First-principles data

DFT (r2SCAN) predicts that cubic Ir3Ga3Ge4 (space group Im-3m, cubic) has a volume of the unit cell of 662.8 Å³, a number of atoms in the cell of 40 and a volume per atom of 16.57 Å³.
DFT (LDA) predicts that monoclinic CdSnO3 (space group Cm, monoclinic) has a volume of the unit cell (Z = 4) of 244.3 Å³.
DFT (r2SCAN) gives tetragonal Ag4PbBi2CdCr16O56 (space group I4, tetragonal) a volume of the unit cell of 2293 Å³ and a number of formula units Z of 2.
GAM gives Ta5WV4 (space group P4/mmm) a volume of the unit cell (Z = 1) of 162.2 Å³.
DFT (r2SCAN) gives trigonal Ag2Se (space group P-3m1, trigonal) a volume of the unit cell of 61.71 Å³, a number of atoms in the cell of 3 and a volume per atom of 20.57 Å³.
DFT (r2SCAN) predicts that trigonal BaCrReO6 (space group P312, trigonal) has a volume of the unit cell (Z = 1) of 131.6 Å³.
r2SCAN+SOC gives Cu2CdZrTe4 (space group Aem2) a volume of the unit cell (32 atoms) of 971.0 Å³.
DFT (r2SCAN) gives CsCl-type HfPd a volume of the unit cell of 36.24 Å³, a number of atoms in the cell of 2 and a volume per atom of 18.12 Å³.
PET-OMat-S+D3(BJ) (machine-learned potential) predicts that rutile TiO2 has a volume of the unit cell (Z = 2) of 63.04 Å³.
DFT (r2SCAN) predicts that spinel CuInSnS4 (space group Imma, orthorhombic) has a volume of the unit cell of 582.7 Å³ and a number of atoms in the cell of 28.
r2SCAN+rVV10 gives trigonal Sb14B19N19Te14S7 (space group P3, trigonal) a volume of the unit cell of 1442 Å³ and a number of atoms in the cell of 73.
PET-OMAD-S (machine-learned potential) predicts that orthorhombic Al2O3 (space group Fdd2, orthorhombic) has a volume of the unit cell of 335.1 Å³ and a number of atoms in the cell of 40.
r2SCANh gives trigonal Cs7CuSn8I8O48 (space group P3, trigonal) a volume of the unit cell (Z = 1) of 1322 Å³.
DFT (r2SCAN) predicts that Tm2Fe2Br (space group P63/mmc) has a volume of the unit cell (10 atoms) of 207.8 Å³.
WC gives rhombohedral CaMn4O8 (space group R-3m, rhombohedral) a volume of the unit cell (hexagonal axes, Z = 3) of 453.6 Å³.
DFT-PBEsol predicts that Sc5InN6 (space group P4/mmm) has a volume of the unit cell (12 atoms) of 137.3 Å³.